{"formula": "Ca3Rh(CN)3", "sg": "No. 176", "case": "free holes", "xc": "r²SCAN + spin-orbit coupling", "remark": "The undoped crystal's own electrons and holes change the coefficient by 10 μV/K or more up to 10¹⁸ per cm³ at 600 K and up to 10¹⁹ at 900 K, and the second set's often at heavier doping and lower temperature too. Those values, of which some even have their sign reversed, hang on the gap, and on giving electrons and holes the same relaxation time. r2SCAN usually makes a gap too narrow. HSE06 gives these bands a gap of 1.29 eV", "maximum PF/τ at room temperature [×10¹⁰ W/(m K² s)]": 27, "maximum PF/τ at 600 K [×10¹⁰ W/(m K² s)]": 28, "maximum PF/τ at 900 K [×10¹⁰ W/(m K² s)]": 24}
{"formula": "CsNa2Cl3·2H2O", "sg": "No. 15", "case": "electron transport", "xc": "HSE06 + spin-orbit coupling", "maximum PF/τ at room temperature [×10¹⁰ W/(m K² s)]": 2.7, "maximum PF/τ at 600 K [×10¹⁰ W/(m K² s)]": 7.5, "maximum PF/τ at 900 K [×10¹⁰ W/(m K² s)]": 13}
{"formula": "α-Li3BO3", "case": "electron transport", "xc": "r²SCAN + spin-orbit coupling", "maximum PF/τ at room temperature [×10¹⁰ W/(m K² s)]": 3.6, "maximum PF/τ at 600 K [×10¹⁰ W/(m K² s)]": 10, "maximum PF/τ at 900 K [×10¹⁰ W/(m K² s)]": 18}
{"formula": "Cu3PSe4", "sg": "No. 121", "case": "free holes", "xc": "r²SCAN + spin-orbit coupling", "remark": "The undoped crystal's own electrons and holes change the coefficient by 10 μV/K or more up to 10¹⁸ per cm³ at 300 K, up to 10¹⁹ at 600 K and up to 10²⁰ at 900 K, and the second set's often at heavier doping and lower temperature too. Those values, of which some even have their sign reversed, hang on the gap, and on giving electrons and holes the same relaxation time. r2SCAN usually makes a gap too narrow. HSE06 gives these bands a gap of 0.89 eV", "maximum power factor per unit relaxation time (PF/τ) for Seebeck magnitudes ≥ 100 μV/K at room temperature [×10¹⁰ W/(m K² s)]": 19}
{"formula": "AgAlTeS", "sg": "Cc", "case": "holes", "xc": "HSE06 + spin-orbit coupling", "maximum PF/τ at room temperature [×10¹⁰ W/(m K² s)]": 18, "maximum PF/τ at 600 K [×10¹⁰ W/(m K² s)]": 29, "maximum PF/τ at 900 K [×10¹⁰ W/(m K² s)]": 32}
{"formula": "RbCdZrF7", "sg": "No. 63", "case": "electron transport", "xc": "r²SCAN + spin-orbit coupling", "maximum PF/τ at room temperature [×10¹⁰ W/(m K² s)]": 3.2, "maximum PF/τ at 600 K [×10¹⁰ W/(m K² s)]": 8.7, "maximum PF/τ at 900 K [×10¹⁰ W/(m K² s)]": 13}
{"formula": "K2CdPb", "sg": "No. 63", "case": "electron transport", "xc": "r²SCAN + spin-orbit coupling", "remark": "The undoped crystal's own electrons and holes change the coefficient by 10 μV/K or more up to 10¹⁸ per cm³ at 300 K, up to 10¹⁹ at 600 K and up to 10²⁰ at 900 K, and the second set's often at heavier doping and lower temperature too. Those values hang on the gap, and on giving electrons and holes the same relaxation time. r2SCAN usually makes a gap too narrow. HSE06 gives these bands a gap of 0.36 eV", "maximum PF/τ at room temperature [×10¹⁰ W/(m K² s)]": 9.4, "maximum PF/τ at 600 K [×10¹⁰ W/(m K² s)]": 26, "maximum PF/τ at 900 K [×10¹⁰ W/(m K² s)]": 39}
{"formula": "MgS", "sg": "No. 160", "case": "free holes", "xc": "r²SCAN + spin-orbit coupling", "maximum PF/τ at room temperature [×10¹⁰ W/(m K² s)]": 13, "maximum PF/τ at 600 K [×10¹⁰ W/(m K² s)]": 35, "maximum PF/τ at 900 K [×10¹⁰ W/(m K² s)]": 55}
{"formula": "BaLa2ZnS5", "sg": "No. 140", "case": "electron transport", "xc": "HSE06 + spin-orbit coupling", "maximum PF/τ at room temperature [×10¹⁰ W/(m K² s)]": 3.1, "maximum PF/τ at 600 K [×10¹⁰ W/(m K² s)]": 9.2, "maximum PF/τ at 900 K [×10¹⁰ W/(m K² s)]": 16}
{"formula": "BiInS2", "sg": "No. 12", "case": "electron transport", "xc": "HSE06 + spin-orbit coupling", "maximum PF/τ at room temperature [×10¹⁰ W/(m K² s)]": 10, "maximum PF/τ at 600 K [×10¹⁰ W/(m K² s)]": 24, "maximum PF/τ at 900 K [×10¹⁰ W/(m K² s)]": 32}
{"formula": "Sr3AlSb3", "sg": "No. 64", "case": "free holes", "xc": "r²SCAN + spin-orbit coupling", "remark": "The undoped crystal's own electrons and holes change the coefficient by 10 μV/K or more up to 10¹⁹ per cm³ at 900 K, and the second set's often at heavier doping and lower temperature too. Those values hang on the gap, and on giving electrons and holes the same relaxation time. r2SCAN usually makes a gap too narrow. HSE06 gives these bands a gap of 0.83 eV", "maximum PF/τ at room temperature [×10¹⁰ W/(m K² s)]": 5.3, "maximum PF/τ at 600 K [×10¹⁰ W/(m K² s)]": 13, "maximum PF/τ at 900 K [×10¹⁰ W/(m K² s)]": 18}
{"formula": "beta-BaCu4S3", "case": "electron transport", "xc": "HSE06 + spin-orbit coupling", "maximum PF/τ at room temperature [×10¹⁰ W/(m K² s)]": 2.6, "maximum PF/τ at 600 K [×10¹⁰ W/(m K² s)]": 7.0, "maximum PF/τ at 900 K [×10¹⁰ W/(m K² s)]": 12}
{"formula": "LaS2", "sg": "Pnma", "case": "holes", "xc": "HSE06 + spin-orbit coupling", "maximum PF/τ at room temperature [×10¹⁰ W/(m K² s)]": 14, "maximum PF/τ at 600 K [×10¹⁰ W/(m K² s)]": 29, "maximum PF/τ at 900 K [×10¹⁰ W/(m K² s)]": 41}
{"formula": "naldrettite (Pd2Sb)", "case": "electron transport", "xc": "HSE06 + spin-orbit coupling", "maximum PF/τ at room temperature [×10¹⁰ W/(m K² s)]": 0.33, "maximum PF/τ at 600 K [×10¹⁰ W/(m K² s)]": 0.074}
{"formula": "Cs2PtCl4", "sg": "No. 123", "case": "electron transport", "xc": "HSE06 + spin-orbit coupling", "maximum PF/τ at room temperature [×10¹⁰ W/(m K² s)]": 10, "maximum PF/τ at 600 K [×10¹⁰ W/(m K² s)]": 21, "maximum PF/τ at 900 K [×10¹⁰ W/(m K² s)]": 27}
{"formula": "Ba5SrTe6", "sg": "No. 12", "case": "free holes", "xc": "HSE06 + spin-orbit coupling", "maximum power factor per unit relaxation time (PF/τ) for Seebeck magnitudes ≥ 100 μV/K at 600 K [×10¹⁰ W/(m K² s)]": 19}